{"formula": "Ba3Lu4O9", "sg": "R3", "xc": "DFT-PBEsol", "cell volume (hexagonal axes) [Å³]": 764.3, "number of formula units Z": 3, "volume per atom [Å³]": 15.92}
{"formula": "Na₂S", "sg": "P-62m, no. 189", "xc": "r²SCAN+rVV10", "unit cell volume (9 atoms) [Å³]": 186.0, "volume per atom [Å³]": 20.67}
{"formula": "Ni₃Hg₂TeO₈", "sg": "P4₃32, no. 212", "xc": "r²SCAN+U", "unit cell volume (Z = 4) [Å³]": 693.3}
{"formula": "NiSi₅P₄", "sg": "I-4, no. 82", "xc": "r²SCAN+rVV10", "unit cell volume [Å³]": 355.2, "number of formula units Z": 2}
{"formula": "ordered Ga₀.₁₂₅Al₀.₈₇₅As", "sg": "C2/m, no. 12", "xc": "DFT-PBEsol", "conventional cell volume (32 atoms) [Å³]": 582.0, "volume per atom [Å³]": 18.19}
{"formula": "YInN2", "sg": "P4/mmm", "xc": "RPBE", "unit cell volume [Å³]": 57.95, "number of formula units Z": 1, "volume per atom [Å³]": 14.49}
{"formula": "ordered EuS₀.₅Te₀.₅", "sg": "Pmc2₁, no. 26", "xc": "SevenNet-l3i5 (machine-learned potential)", "cell volume (8 atoms) [Å³]": 264.5}
{"formula": "Cd₇Ag", "sg": "Fm-3m, no. 225", "xc": "DFT-r2SCAN", "cell volume V (Z = 4) [Å³]": 665.3, "volume per atom [Å³]": 20.79}
{"formula": "AlWNb", "sg": "P-6m2, no. 187", "xc": "DFT-PBE", "conventional cell volume (3 atoms) [Å³]": 50.89}
{"formula": "TiZn5", "sg": "P2/m", "xc": "DFT-PBEsol", "unit-cell volume (Z = 1) [Å³]": 85.20}
{"formula": "GaAl₂As₃", "sg": "R3, no. 146", "xc": "r²SCAN+D3(BJ)", "volume of the conventional unit cell (hexagonal axes, Z = 6) [Å³]": 811.3}
{"formula": "NbRu3", "sg": "P63/mmc", "xc": "DFT-HSE06", "cell volume V [Å³]": 114.1, "number of formula units Z": 2}
{"formula": "MgCaBa", "sg": "I4mm, no. 107", "xc": "DFT-PBEsol", "unit-cell volume [Å³]": 237.8, "number of formula units Z": 2}
{"formula": "AgMn2Te4", "sg": "Fd-3m", "xc": "r²SCAN+rVV10", "unit-cell volume [Å³]": 1528, "number of formula units Z": 8}
{"formula": "SmRh2Ge2", "sg": "I4/mmm", "xc": "DFT-r2SCAN", "volume of the conventional unit cell [Å³]": 177.5, "number of formula units Z": 2}
{"formula": "Ga₈Ni₃CoBa₄", "sg": "Cm, no. 8", "xc": "DFT-PBEsol", "unit-cell volume (Z = 2) [Å³]": 674.5, "volume per atom [Å³]": 21.08}
{"formula": "AlCo₄Fe", "sg": "C2/m, no. 12", "xc": "r²SCAN+rVV10", "unit cell volume [Å³]": 135.8, "number of atoms in the cell": 12}
{"formula": "Ga₅MoScGe", "sg": "Cmmm, no. 65", "xc": "DFT-r2SCAN", "unit-cell volume (Z = 2) [Å³]": 254.4}
{"formula": "CdSnO₂", "sg": "P4mm, no. 99", "xc": "PBE+D3(BJ)", "unit cell volume (Z = 1) [Å³]": 68.14}
{"formula": "Pd₂Se₂S", "sg": "Cmc2₁, no. 36", "xc": "r²SCAN+rVV10", "unit-cell volume (20 atoms) [Å³]": 516.0}
{"formula": "AuMgCa", "sg": "I4/mmm, no. 139", "xc": "DFT-r2SCAN", "conventional cell volume (12 atoms) [Å³]": 286.3}
{"formula": "Zn₂MgTe₃", "sg": "I-4m2, no. 119", "xc": "PET-OMAD-S (machine-learned potential)", "unit-cell volume (Z = 2) [Å³]": 356.4}
{"formula": "Rh₂HfY₂", "sg": "P4/mbm, no. 127", "xc": "DFT-PBEsol", "unit cell volume (Z = 2) [Å³]": 208.9, "volume per atom [Å³]": 20.89}
{"formula": "InLaO₃", "sg": "R-3c, no. 167", "xc": "DFT-PBEsol", "unit cell volume (hexagonal axes, Z = 6) [Å³]": 418.4}
{"formula": "Mg2SiS4", "sg": "P-3m1", "xc": "DFT-HSE06", "cell volume V (14 atoms) [Å³]": 278.6}
{"formula": "RuCoMo₄Nb₆", "sg": "I4/mmm, no. 139", "xc": "DFT-PBEsol", "volume of the unit cell (24 atoms) [Å³]": 380.0}
{"formula": "Tl3NbS4", "sg": "I-43m", "xc": "HSE06+D3", "unit cell volume (16 atoms) [Å³]": 432.0}
{"formula": "YCrPd6", "sg": "P4/mmm", "xc": "DFT (LDA)", "remark": "not the ground state", "conventional cell volume (Z = 1) [Å³]": 119.5}
{"formula": "AlGa₃As₄", "sg": "I-42m, no. 121", "xc": "PET-OMat-S (machine-learned potential)", "unit-cell volume [Å³]": 380.0, "number of formula units Z": 2, "volume per atom [Å³]": 23.75}
{"formula": "BiCdLi", "sg": "F-43m, no. 216", "xc": "r²SCAN+rVV10", "cell volume (Z = 4) [Å³]": 316.7}
{"formula": "NiCo₂Ti", "sg": "P4/mmm, no. 123", "xc": "DFT-r2SCAN", "unit cell volume [Å³]": 46.24, "number of formula units Z": 1}
{"formula": "InZn", "sg": "Pm-3m, no. 221", "xc": "DFT-r2SCAN", "unit cell volume [Å³]": 41.38, "number of atoms in the cell": 2, "volume per atom [Å³]": 20.69}